Calculated properties

formula & theory & volume of the unit cell [Å³] & number of atoms in the cell \\
\hline
NiAs-type MgTe & DFT-LDA & 102.2 & 4 \\